hexagonal Ce3(BO3)2Cl3 [P63/m] was studied in r²SCAN+U, where its Ce 5d PDOS per atom integrated over occupied states equals 1.1, its mean energy of the filled cerium 5d states measured from the valence band edge equals -4.65 eV, its Ce 4f PDOS per atom integrated over occupied states equals 1.2, its mean energy of the filled cerium 4f states measured from the valence band edge equals -0.26 eV, its B 2p PDOS per atom integrated over occupied states equals 1.0 and its mean energy of the filled boron 2p states measured from the valence band edge equals -6.23 eV. Within r²SCAN+rVV10, orthorhombic CuTe(001) on rhombohedral CsICl2(01-12) (remark: this method failed a lab check: work of separation) is found to have a work of interfacial separation of 0.172 J/m2.